crystal; symmetry; theory; result
V2Ag2C; #164; r2SCAN; "unit cell volume 67.55 Å³; number of atoms in the cell 5; volume per atom 13.51 Å³"
In6P5As; #5; r²SCAN+D3(BJ)-ATM; "unit cell volume (Z = 2) 621.7 Å³; volume per atom 25.90 Å³"